r2SCAN with HSE06 band edges gives a zirconium-on-barium antisite defect (Zr(Ba)) in cubic ordered BaZr0.5Ti0.5O3 (Fm-3m, no. 225) (at the defect's most favorable μ limit) (remark: further charges may be stable) a ΔH_f (E_F = E_VBM + E_g/2) of -0.72 eV.
r2SCAN with HSE06 band edges gives lithium on the zinc site (Li(Zn)) in monoclinic La2ZnPdO6 (P21/c, no. 14) (assuming phase equilibrium with the bulk decomposition products) (remark: further charges may be stable) a ΔH_f (E_F = E_VBM + E_g/2) of 0.15 eV.
r2SCAN with HSE06 band edges predicts that a bismuth vacancy (V(Bi)) in monoclinic CaBiO3 (P21/c, no. 14) (2a site at x = 0, y = 0, z = 0, in equilibrium with the competing phases the host would decompose into) (remark: further charges may be stable; The perfect crystal gains by a distortion that a defect or a carrier set off in another calculation, so it is probably unstable at 0 K, and these numbers are for the undistorted form) has a ΔH_f (E_F = E_VBM + E_g/2) of 1.08 eV.
r2SCAN with HSE06 band edges gives a Sm substitutional on Cu in Cu4Zr7S16 (R3m) (site 3a at 0 0 0.29, in the growth that favours it most) (remark: further charges may be stable) a ΔH_f (E_F = E_VBM + E_g/2) of -0.73 eV.